DFT results

Calculations on a neutral germanium vacancy (site 3 of 6) in ordered Ge0.75Si0.25 (space group R3m) (supercell size: 72 atoms) with HSE06 hybrid DFT yield a calculated widest gap near the Fermi level of 0.533 eV. With HISS, we obtain for B2 PdAl (space group Pm-3m) (+1% uniaxial strain along [111]) a calculated band gap of 0.0 eV.